## monoclinic CuPSe₄ (C2/c, monoclinic), conduction electrons
r²SCAN+SOC results
remark: The undoped crystal's own electrons and holes change the coefficient by 10 μV/K or more up to 10¹⁸ per cm³ at 600 K and up to 10¹⁹ at 900 K, and the second set's often at heavier doping and lower temperature too. Those values hang on the gap, and on giving electrons and holes the same relaxation time. r2SCAN usually makes a gap too narrow. HSE06 gives these bands a gap of 1.24 eV
Seebeck coefficient S at T = 300 K and doping concentration 1e+18 cm⁻³: -623 μV/K
Seebeck coefficient S at T = 300 K and doping concentration 1e+19 cm⁻³: -425 μV/K
Seebeck coefficient S at T = 300 K and doping concentration 1e+20 cm⁻³: -232 μV/K
Seebeck coefficient S at T = 300 K and doping concentration 1e+21 cm⁻³: -66 μV/K

## cubic MnNi₂Zn (110) surface (Fm3̄m, cubic), 6.0 Å thin film
HSE06 results
computed band-gap energy: 0.00 eV

## monoclinic Cl₈Hg₂PdRb₂ (C2/m, monoclinic)
r²SCAN+rVV10 results
Cl 3p orbital occupancy per atom: 5.5
mean energy of the filled chlorine 3p states measured from the valence band edge: -2.47 eV

## cubic Rh₂Se₄Zn (Fd3̄m, cubic)
r²SCAN+rVV10 results
magnetic moment: 0.00 μ_B/atom

## Ta₃B₁.₅Ga₀.₅ (P4/mbm, tetragonal), random mixed crystal
r²SCAN results
E_f: -0.57 eV atom⁻¹

## TiGa2 (Cmmm)
r²SCAN results
mean atomic volume: 15.4 Å3/atom

## cubic beryllium polonide (F4̄3m, cubic)
PBEsol, with HSE06's band energies results
acoustic-phonon contribution to the hole resistivity, to the nearest 5%: 40 %
momentum relaxation time τ_m for holes: 200 fs
full-matrix-element hole mobility along the axis where it is largest: 1300 cm2/V·s
abs(S) at n_h = 10¹⁸ cm⁻³ (same model): 330 μV/K
HSE06 valence-band density-of-states mass: 0.43 mₑ
hole weighted mobility μ_w (mobility × DOS mass^(3/2)): 370 cm2/V·s

## tetragonal CuGe₂PtY (I4̄m2, tetragonal)
r²SCAN results
computed band-gap energy (incl. SOC): 0.00 eV

## tetragonal ordered Hf₀.₅Ti₀.₅Rh₂Zn (P4/mmm, tetragonal)
r²SCAN results
Hf 5d PDOS at E_F (states/eV/Hf atom): 0.15
Ti 3d PDOS at E_F (states/eV/Ti atom): 0.29
Rh 4d PDOS at E_F (states/eV/Rh atom): 0.095
Zn 3d PDOS at E_F (states/eV/Zn atom): 0.003

## Ti₆O(0001) (P3̄1c) deposited on FeBO₃(0001) (R3̄c)
r²SCAN+rVV10 with HSE06 band edges results
remark: this method failed a lab check: a barrier's change between two metals on one substrate
Φ_Bn: 0.986 eV
Φ_Bp: 2.75 eV

## rhombohedral CeFrTe₂ (R3̄m, rhombohedral)
r²SCAN+rVV10 results
Ce 5d orbital occupancy per atom: 1.7
Ce 4f orbital occupancy per atom: 1.2
mean energy of the filled cerium 4f states measured from the valence band edge: -0.15 eV
Te 5s orbital occupancy per atom: 1.7
mean energy of the filled tellurium 5s states measured from the valence band edge: -10.49 eV
Te 5p orbital occupancy per atom: 4.8

## tetragonal HfInPt₄Zn₂ (P4/mmm, tetragonal)
r²SCAN results
abs. cross section per particle volume (small sphere in water, 400–700 nm): 15 μm²/μm³
abs. cross section per particle volume (small sphere in water, 700–1350 nm): 6.5 μm²/μm³

## tetragonal CaPbSe₂ (P4/mmm, tetragonal)
HSE06 results
bulk modulus calculated with the HSE06 hybrid functional: 51 GPa
elastic shear modulus μ at the HSE06 level: 30 GPa
Young's modulus E from the HSE06 hybrid functional: 76 GPa

## Tl6SeS2 (P31m)
HSE06+D3 results
bulk modulus calculated with the HSE06 hybrid functional: 25 GPa
elastic shear modulus μ at the HSE06 level: 12 GPa
Young's modulus E from the HSE06 hybrid functional: 32 GPa
mean sound velocity v_m: 1.3 km/s
lowest shear modulus over all planes and directions: 6.9 GPa

## tetragonal MnPd₈ (I4/mmm, tetragonal), opposite spins on successive (001) layers
r²SCAN results
N(E) within ~0.4 eV of E_F: 1.096 states/eV per atom
maximum spin magnetic moment on a single atom: 4.124 Bohr magnetons

## GaAl3P4 (P-43m), electrons
HSE06+SOC results
peak thermoelectric power factor per relaxation time at 600 K for a thermopower magnitude of 100 μV/K or more: 27 ×10¹⁰ W/(m K² s)

## hexagonal niobium arsenide (P6̄m2, hexagonal), Vac(As)⁰, As-rich regime
r²SCAN results
unrelaxed defect formation energy: 4.23 eV
Δμ_tot: 0.0 Bohr magnetons

## K2TeF2Cl4 (I4/mmm)
SevenNet-l3i5 (machine-learned potential) results
E_f: -1.69 eV atom⁻¹

## orthorhombic AlAu₁₄Cu (Amm2, orthorhombic)
r²SCAN results
Cu 3d orbital occupancy per atom: 9.8
centre of gravity of the occupied Cu 3d states with respect to the Fermi energy: -2.55 eV
Au 5d orbital occupancy per atom: 9.7
centre of gravity of the occupied Au 5d states with respect to the Fermi energy: -4.48 eV
Al 3p orbital occupancy per atom: 2.5
centre of gravity of the occupied Al 3p states with respect to the Fermi energy: -4.54 eV

## Ca4Mg4Ru3H22 (P-43m)
r²SCAN results
ΔE_hull: 0.0 meV atom⁻¹
cohesive energy (E_coh): 3.15 eV atom⁻¹
volumetric mass density: 3.07 g/cm³

## interfacial antimony impurity on silicon lattice sites, WSi₂(110) on Si(001), areal density 1.12 × 10¹⁴ cm⁻²
HSE06 results
remark: a nearly equal site gives another shift; an idealized interface; the same calculation in r2SCAN failed its lab check
Schottky barrier height for electrons: 0.63 eV
Schottky barrier height to p-type material, φ_Bp: 0.52 eV

## tetragonal Ag₂SbY₅ (001) surface (I4/mcm, tetragonal)
r²SCAN+rVV10 results
surface energy: 1.10 J m⁻²

## Al15VTe8S16 (Pc)
r²SCAN+rVV10 results
shear modulus of elasticity: 22 GPa
E: 54 GPa

## tetragonal BCu₂InS₄ (I4̄, tetragonal), conduction electrons
r²SCAN+SOC results
Seebeck coefficient S at T = 600 K and doping concentration 1e+18 cm⁻³: -402 μV/K
Seebeck coefficient S at T = 600 K and doping concentration 1e+19 cm⁻³: -214 μV/K
Seebeck coefficient S at T = 600 K and doping concentration 1e+20 cm⁻³: -87 μV/K